Calculated properties

Ag$_2$CdZn$_3$Ga$_2$S$_8$ (P1, #1) was studied in DFT (r2SCAN), where its ⟨ε$_{static}$⟩ equals 8.8, its mean polar optical phonon energy equals 38 meV and its average phonon energy ⟨ħω⟩ equals 25 meV. Within DFT (r2SCAN), hexagonal delafossite copper scandium oxide is found to have a ⟨ε$_{static}$⟩ of 12.0, a mean polar optical phonon energy of 69 meV and an average phonon energy ⟨ħω⟩ of 43 meV. Ca$_5$Al$_2$Sb$_6$ (Pbam, #55) was studied in DFT (r2SCAN), where its ⟨ε$_{static}$⟩ equals 17.8, its mean polar optical phonon energy equals 25 meV and its average phonon energy ⟨ħω⟩ equals 18 meV.